{"compound": "In3 La1 O6", "space_group": "Cmcm, No. 63", "method": "DFT (r2SCAN)", "magnetic moment per formula unit [μB]": 0.00}
{"compound": "Au1 Hf1 O5 Sc1", "space_group": "P21, No. 4", "method": "DFT (r2SCAN)", "magnetic moment per formula unit [μB]": 0.00}
{"compound": "O6 Te2 Ti1", "space_group": "P21, No. 4", "method": "r2SCAN+rVV10", "magnetic moment per formula unit [μB]": 0.00}
{"compound": "ThZnGe", "space_group": "P63/mmc", "method": "DFT (r2SCAN)", "magnetic moment per formula unit [μB]": 0.00}
{"compound": "Ni4 P2 Zr1", "space_group": "P42/mnm, No. 136", "method": "DFT (r2SCAN)", "magnetic moment per formula unit [μB]": 0.00}
{"compound": "alpha-magnesium sesquicarbide", "method": "HSEsol", "magnetic moment per formula unit [μB]": 0.00}
{"compound": "In1 La2 Mg1", "space_group": "F-43m, No. 216", "method": "DFT (r2SCAN)", "magnetic moment per formula unit [μB]": 0.00}
{"compound": "Cu4ZrS4", "space_group": "I-42m", "method": "r2SCAN+rVV10", "magnetic moment per formula unit [μB]": 0.00}
{"compound": "strontium metatantalate", "space_group": "Fm-3m, No. 225", "method": "hybrid DFT (HSE06)", "magnetic moment per formula unit [μB]": 0.00}
{"compound": "BaVO3", "space_group": "Pm-3m", "method": "DFT (PBEsol)", "magnetic moment per formula unit [μB]": 0.28}
{"compound": "Ge1 Na2 Ni1 O4", "space_group": "P-3m1, No. 164", "method": "DFT (PBE)", "remark": "another spin order may be lower", "magnetic moment per formula unit [μB]": 0.91}
{"compound": "Bi1 S1 Sb1 Te2", "space_group": "R3m, No. 160", "method": "HSE06+D3", "magnetic moment per formula unit [μB]": 0.00}
{"compound": "Fe1 Ir1 Zn6", "space_group": "Pmm2, No. 25", "method": "optB86b-vdW", "remark": "not the ground state", "magnetic moment per formula unit [μB]": 1.88}
{"compound": "Cu2 Fe1 Sb2 W1", "space_group": "P4mm, No. 99", "method": "DFT (PBE)", "magnetic moment per formula unit [μB]": 0.00}
{"compound": "molybdenum dioxide", "space_group": "Fm-3m, No. 225", "method": "BLYP", "magnetic moment per formula unit [μB]": 2.00}
{"compound": "Ge1 O8 V3", "space_group": "Immm, No. 71", "method": "SCAN", "remark": "another spin order may be lower", "magnetic moment per formula unit [μB]": 3.0}
{"compound": "Cr1 Hf1 N2", "space_group": "P-6m2, No. 187", "method": "DFT (PBE)", "remark": "another spin order may be lower", "magnetic moment per formula unit [μB]": 1.71}
{"compound": "Fe1 Ni1 Pt2", "space_group": "P4/mmm, No. 123", "method": "DFT (LDA)", "remark": "not the ground state", "magnetic moment per formula unit [μB]": 4.38}
{"compound": "B1 Cs3 N2", "space_group": "P21/c, No. 14", "method": "r2SCAN+rVV10", "magnetic moment per formula unit [μB]": 0.00}
{"compound": "Sr2BiZrO6", "space_group": "P21/c", "method": "DFT (r2SCAN)", "magnetic moment per formula unit [μB]": 0.00}
{"compound": "calcium triphosphide", "space_group": "P-1, No. 2", "method": "DFT (r2SCAN)", "magnetic moment per formula unit [μB]": 0.00}
{"compound": "Ba3 Fe2 O9 W1", "space_group": "P63/mmc, No. 194", "method": "r2SCAN+U", "magnetic moment per formula unit [μB]": 0.00}
{"compound": "alpha-Fe2O(PO4)", "method": "r2SCAN+U", "magnetic moment per formula unit [μB]": 0.00}
{"compound": "Cr1 Ir6 Ti1", "space_group": "P4/mmm, No. 123", "method": "DFT (r2SCAN)", "remark": "another spin order may be lower", "magnetic moment per formula unit [μB]": 1.13}
{"compound": "cobalt dichloride", "space_group": "Cmce, No. 64", "method": "r2SCAN+rVV10", "magnetic moment per formula unit [μB]": 0.00}
{"compound": "Mg1 Se3 Zr1", "space_group": "R-3, No. 148", "method": "r2SCAN+rVV10", "magnetic moment per formula unit [μB]": 0.00}
{"compound": "CaY2Sn", "space_group": "P4/mmm", "method": "DFT (PBEsol)", "magnetic moment per formula unit [μB]": 0.00}
{"compound": "CrFe3Ir4", "space_group": "I4/mmm", "method": "DFT (LDA)", "remark": "doubtful", "magnetic moment per formula unit [μB]": 4.39}
{"compound": "MgMo2B2", "space_group": "P4/mbm", "method": "DFT (r2SCAN)", "magnetic moment per formula unit [μB]": 0.00}
{"compound": "LiCu2Bi8Sb", "space_group": "P3m1", "method": "r2SCAN+rVV10", "magnetic moment per formula unit [μB]": 0.00}
{"compound": "Ag1 Cu1 O4 Rh2", "space_group": "P-6m2, No. 187", "method": "r2SCAN+U", "magnetic moment per formula unit [μB]": 0.00}
{"compound": "ScHfCuGa", "space_group": "F-43m", "method": "DFT (r2SCAN)", "remark": "doubtful", "magnetic moment per formula unit [μB]": 0.86}